Simulation summary

Task: estimate the HSE06 result for Li2ClBr [R-3m].
Answer: volume of the unit cell (hexagonal axes) 223.2 Å³ and number of formula units Z 3

Task: estimate the r²SCANh result for BiGa2FeO6 [R3] (remark: not the ground state).
Answer: volume of the unit cell (hexagonal axes) 328.1 Å³ and number of atoms in the cell 30

Q: What does r2SCAN give for RePd5Pb [P4/mmm]?
A: The volume of the unit cell (7 atoms) is 121.0 Å³.

Task: estimate the PBE result for Sr2TiSnO6 [P4/mmm].
Answer: volume of the unit cell 130.7 Å³, number of formula units Z 1 and volume per atom 13.07 Å³

Task: estimate the SCAN+rVV10 result for V2SiMoC4 [P3m1].
Answer: volume of the unit cell (8 atoms) 91.12 Å³ and volume per atom 11.39 Å³

Q: What does r²SCAN+rVV10 give for Ag2MgSiS4 [I-42m]?
A: The volume of the unit cell is 342.4 Å³, the number of formula units Z is 2 and the volume per atom is 21.40 Å³.

Q: What does r2SCAN give for LiMn2O4 [Imma]?
A: The volume of the unit cell is 278.6 Å³ and the number of atoms in the cell is 28.

Q: What does HSE06 give for PbZn4SSe4 [R3m]?
A: The volume of the unit cell (hexagonal axes, Z = 3) is 750.4 Å³ and the volume per atom is 25.01 Å³.

Task: estimate the MACE-MPA-0 (machine-learned potential) result for V8Ta [I4/mmm].
Answer: volume of the unit cell 250.6 Å³, number of atoms in the cell 18 and volume per atom 13.92 Å³

Q: What does PBEsol give for NbMoRuCo [Pmmm]?
A: The volume of the unit cell (Z = 1) is 56.10 Å³.

Task: estimate the r2SCAN result for ScFeCo2 [Fm-3m].
Answer: volume of the unit cell 212.3 Å³, number of atoms in the cell 16 and volume per atom 13.27 Å³

Task: estimate the CHGNet 0.3.0 (machine-learned potential) result for chalcopyrite CuAlS2 [I-42d].
Answer: volume of the unit cell (16 atoms) 299.5 Å³

Task: estimate the LDA result for chalcopyrite AgAlSe2 [I-42d].
Answer: volume of the unit cell 377.1 Å³ and number of formula units Z 4

Q: What does PBE+D3(BJ) give for LiAlSi [P4/nmm]?
A: The volume of the unit cell (6 atoms) is 101.1 Å³ and the volume per atom is 16.84 Å³.

Task: estimate the MACE-MPA-0 (machine-learned potential) result for YGeTeO6 [P312].
Answer: volume of the unit cell 117.1 Å³ and number of formula units Z 1

Q: What does HSE06 give for RbKNaSb [P-3m1]?
A: The volume of the unit cell (Z = 2) is 317.9 Å³.

Q: What does PBEsol give for TiTa2W3 [Cmm2]?
A: The volume of the unit cell (Z = 2) is 196.2 Å³.

Q: What does SevenNet-l3i5 (machine-learned potential) give for SrCo2Sn2 [I4/mmm]?
A: The volume of the unit cell is 218.6 Å³ and the number of formula units Z is 2.

Task: estimate the r2SCAN result for CsBiMoSe5 [P1].
Answer: volume of the unit cell 2186 Å³, number of formula units Z 8 and volume per atom 34.15 Å³

Task: estimate the rVV10 result for C9H10P2 [P2_1].
Answer: volume of the unit cell (Z = 2) 455.7 Å³

Task: estimate the PBEsol result for ScHf2Zr2AlN2 [P3m1].
Answer: volume of the unit cell 133.3 Å³, number of atoms in the cell 8 and volume per atom 16.66 Å³

Task: estimate the optB88-vdW result for Mg7S4Se3 [R3m].
Answer: volume of the unit cell (hexagonal axes) 1047 Å³ and number of formula units Z 3

Task: estimate the PBE result for TiSiC2 [P63mc].
Answer: volume of the unit cell (8 atoms) 94.70 Å³

Q: What does r2SCAN give for Y2NiRuO6 [P21/c]?
A: The volume of the unit cell (20 atoms) is 224.6 Å³.

Q: What does r2SCAN give for Ta3Cu5 [P4/mmm]?
A: The volume of the unit cell (Z = 1) is 112.1 Å³.

Q: What does HSE06 give for Be6CdHgSe8 [F-43m]?
A: The volume of the unit cell is 1269 Å³, the number of atoms in the cell is 64 and the volume per atom is 19.83 Å³.

Task: estimate the revTPSS result for hexagonal Ni2In [P63/mmc].
Answer: volume of the unit cell 80.47 Å³ and number of formula units Z 2

Task: estimate the rMS-RPBEl result for Fr2SeS2 [Cmc21].
Answer: volume of the unit cell (20 atoms) 869.1 Å³

Task: estimate the PBE result for La2MgCu2 [P4/mbm].
Answer: volume of the unit cell (10 atoms) 248.7 Å³

Q: What does rVV10 give for Hf2TiSe5S [Cm]?
A: The volume of the unit cell is 438.5 Å³ and the number of atoms in the cell is 18.

Q: What does PBE give for TmMnAl3 [Pnma]?
A: The volume of the unit cell is 359.6 Å³ and the number of atoms in the cell is 20.

Q: What does SevenNet-l3i5 (machine-learned potential) give for NaBaLaTeO6 [F-43m]?
A: The volume of the unit cell (Z = 4) is 566.5 Å³.